Co7 O12 Sb2 (C2) by HSE06 => calculated band gap 2.14 eV
Gd1 Mo5 O8 (P2₁/c) by r²SCAN+U => mh* (∥ b) 1.8 m_e, hole effective mass along a 8.4 m_e
Co10 Ge3 O16 (R-3m) by r²SCAN+U => n-type DOS effective mass 0.22 m_e, effective density of states in the conduction band at room temperature 2.5e+18 cm^-3, spacing of the two lowest conduction bands in the spin channel of the CBM 0.41 eV, energy of the opposite-spin conduction band minimum above the CBM 0.24 eV, hole effective mass 8.0 m_e, hole density-of-states effective mass 4.3 m_e
LiZn2Mn3O8 (C2/m) by r²SCAN+U => mean Li Bader volume 2.7 Å³, mean Zn Bader volume 10.4 Å³, mean Mn Bader volume 7.1 Å³, mean O Bader volume 11.9 Å³
Co7 Ge2 (C2/m), double counting: fixed, bands: r2scan, kelvin: 600 by r²SCAN+DMFT at 600 K with a fixed double counting, paramagnetic => band gap of the paramagnetic state from DMFT 0.0 eV, maximum persistent local magnetic moment along one axis in the paramagnetic state (DMFT) 0.79 Bohr magnetons, largest instantaneous local magnetic moment along one axis from DMFT 1.55 Bohr magnetons
Cu2 Mo1 Se4 (P-42m), As_Se defect, under the most favorable growth conditions for the defect by r²SCAN+rVV10 with HSE06 band edges => formation energy (charge +1, Fermi level at VBM) 1.14 eV, formation energy (charge 0, Fermi level at VBM) 1.28 eV, formation energy (charge -1, Fermi level at VBM) 2.16 eV
SrPdZn2 (R3m) by r²SCAN => atomic volume 22.5 Å3/atom
As4 Ca5 Cu2 Ga2 S2 (P6₃mc) by r²SCAN+rVV10 => E_f -1.29 eV atom⁻¹
Al1 Ca1 H1 Si1 (P3m1) by r²SCAN => 3p orbital population per Al atom (occupied states) 2.2, Al 3p-band center vs. VBM (occupied states) -4.17 eV, 3p orbital population per Si atom (occupied states) 3.7, Si 3p-band center vs. VBM (occupied states) -2.20 eV, 1s orbital population per H atom (occupied states) 1.3, H 1s-band center vs. VBM (occupied states) -5.04 eV
PtP2O7 (P21/c), (010) surface, ending in half a plane of Pt over O by r²SCAN => E_vac − EF 7.87 eV
Al1 La5 (C2/m) by r²SCAN => energy above hull (E_hull) 51 meV atom⁻¹, atomization energy per atom 4.00 eV atom⁻¹, mass density 5.70 g cm⁻³
Al1 Ni1 Sn1 (F-43m) by r²SCAN => mean Ni Bader volume 19.7 Å³, mean Al Bader volume 9.0 Å³, mean Sn Bader volume 22.5 Å³
In1 N4 Ti5 (P-3m1) by r²SCAN (remark: the magnetic order is undecided) => total magnetic moment per atom 0.00 Bohr magnetons per atom
Mo1 Ni2 Pt1 (Pmm2) by GAM => atomic volume 13.3 Å3/atom
Al4 Mn1 Ni5 (P4/mmm) by MACE-MPA-0 (machine-learned potential) => E_f -0.54 eV atom⁻¹
Al1 Ga2 Ni4 Sc1 (R-3m) by r²SCAN => absorptive part of the interband relative permittivity at 3 eV 13, absorptive part of the interband relative permittivity at 5 eV 8.9
Nb5 Pd1 (Cmmm) by MACE-MPA-0 (machine-learned potential) => lowest zone-centre optic mode frequency (negative when imaginary) 99.99 1/cm
CdSe (P63/m) by r²SCAN+rVV10 => heat capacity per unit mass at constant volume and 298 K 0.252 kJ/(kg K)
Cu1 O3 Ru1 (Im-3) by r²SCAN => calculated band gap 0.00 eV
B1 Co1 Ti1 (P-62m) by r²SCAN => EFG Vzz (Ti) -1.26 ×10²¹ V/m², titanium electric field gradient (EFG) asymmetry parameter 0.32, magnitude of e²qQ/h at the Ti site 7.52 MHz, maximum titanium nuclear quadrupole resonance (NQR) frequency 1.59 MHz, EFG Vzz (Co) 0.28 ×10²¹ V/m², cobalt electric field gradient (EFG) asymmetry parameter 0.80
Co1 Hf1 Ta3 Zr1 (I4/mmm) by PBEsol => atomic volume 17.5 Å3/atom
Sr2MgWO6 (I4/m), (001) surface, ending in MgWO4 over Sr2O2, from the bulk band edges by HSE06 => VBM depth below vacuum 7.04 eV
Cl8 Co2 Rb1 Sc1 (C2/m) by r²SCAN+U+rVV10 => energy offset ΔE to the next same-spin valence band 0.00 eV
Ga2 I6 Sn1 (R3) by r²SCAN+rVV10 => closest Ga–Ga contact distance 2.38 Å, Ga–I nearest-neighbor distance 2.61 Å, Sn–I nearest-neighbor distance 3.22 Å